rhombohedral BTO (R3m) / rigid-ion Morse (force field) (remark: doubtful) / volume of the unit cell (hexagonal axes, Z = 3) 192.4 Å³ / volume per atom 12.82 Å³
AgPdMgCa (F-43m) / DFT-r2SCAN / volume of the unit cell (16 atoms) 321.4 Å³
Ir4Bi4Te3S (R3) / DFT-r2SCAN / cell volume V (hexagonal axes) 819.7 Å³ / number of atoms in the cell 36 / volume per atom 22.77 Å³
In2CuGeO6 (P-6m2) / DFT (LDA) / unit cell volume (Z = 1) 113.8 Å³
In2AlSbAs2 (P3m1) / DFT-PBEsol / unit cell volume (Z = 1) 170.0 Å³ / volume per atom 28.33 Å³
Li2CdPb (Fm-3m) / DFT-r2SCAN / unit cell volume (Z = 4) 315.6 Å³ / volume per atom 19.73 Å³
CdZnAg2Pd4 (P4/mmm) / rMS-RPBEl / unit cell volume 126.1 Å³ / number of formula units Z 1
Rh2LuCa (Cmmm) / DFT-PBEsol / volume of the unit cell 149.1 Å³ / number of formula units Z 2
NbMoN2 (P321) / DFT-PBEsol / cell volume V (12 atoms) 130.8 Å³
MnTiSb (P4/nmm) / LAK / unit cell volume (Z = 2) 107.2 Å³
Mg3La (I4/mmm) / r2SCAN+SOC / cell volume (Z = 4) 436.3 Å³
Al3Fe4W (I4/mmm) / DFT-r2SCAN / unit-cell volume (16 atoms) 190.7 Å³ / volume per atom 11.92 Å³
yttrium monobromide (P-3m1) / r2SCAN+D3(BJ) / cell volume V 122.2 Å³ / number of atoms in the cell 4
Ag3Ni3O4 (R-3m) / DFT-r2SCAN / conventional cell volume (hexagonal axes) 433.8 Å³ / number of atoms in the cell 30
YTl3O6 (Ia-3) / DFT-HSE06 / cell volume 1185 Å³ / number of atoms in the cell 80 / volume per atom 14.81 Å³
anti-ThCr2Si2-type BiLa2O2 / DFT-HSE06 / unit cell volume (10 atoms) 235.9 Å³